| Compound | Space group | Theory | Result |
|---|---|---|---|
| tetragonal AgHg2GaSe4 (silver mercury gallium selenide) | I-42m, tetragonal | r²SCAN+rVV10 | cell volume (16 atoms) 426.9 Å³ |
| luzonite-type In3GaAs4 | P-43m | GGA-PBEsol | cell volume (8 atoms) 214.4 Å³ |
| cubic IrRh7 intermetallic | Fm-3m, cubic | HSE | cell volume 433.3 Å³; number of atoms in the cell 32 |
| orthorhombic Ca4Ga3Si5 (calcium gallium silicide) | Pmm2, orthorhombic | GGA-PBEsol | cell volume (12 atoms) 246.1 Å³ |
| monoclinic Ca2I2O7 | C2/m, monoclinic | r²SCAN | cell volume (22 atoms) 383.2 Å³ |
| monoclinic AuSbP2O7 | C2, monoclinic | MACE-MPA-0 (machine-learned potential) | cell volume (22 atoms) 311.2 Å³ |
| rhombohedral CsBiCl6 (cesium bismuth chloride) | R-3m, rhombohedral | r²SCAN | cell volume (hexagonal axes) 833.4 Å³; number of atoms in the cell 24; volume per atom 34.72 Å³ |
| Cd3Zn3Se2Te4 | Pm | PET-MAD-S 1.6 (machine-learned potential) | cell volume 355.4 Å³; number of formula units Z 1 |
| monoclinic Mn8Sb15O29(AsO4) | Pm, monoclinic | r²SCAN+U | cell volume 921.1 Å³; number of formula units Z 1; volume per atom 16.16 Å³ |
| tetragonal PdSi (palladium silicide) | P4/nmm, tetragonal | AM05 | cell volume 55.38 Å³; number of formula units Z 2 |
| monoclinic Mg2Si2PSb3 | C2, monoclinic | r²SCAN+D3(BJ) | cell volume 433.1 Å³; number of atoms in the cell 16 |
| Ag2ZnSiTe4 | I-4 | r²SCAN+rVV10 | cell volume 469.4 Å³; number of atoms in the cell 16; volume per atom 29.34 Å³ |
| tetragonal Pb2SnTiO6 (lead tin titanium oxide) | P4mm, tetragonal | PET-OMat-S (machine-learned potential) | cell volume 138.4 Å³; number of atoms in the cell 10 |
| orthorhombic Na5VCl8 (sodium vanadium chloride) | Cmmm, orthorhombic | r²SCAN+U+rVV10 | cell volume 666.7 Å³; number of formula units Z 2 |
| NaCl-type BaO | - | rigid-ion Morse (force field) | cell volume 166.5 Å³; number of atoms in the cell 8 |
| monoclinic Ga2BP3 | Pm, monoclinic | SevenNet-0+D3(BJ) (machine-learned potential) | cell volume 201.1 Å³; number of formula units Z 2 |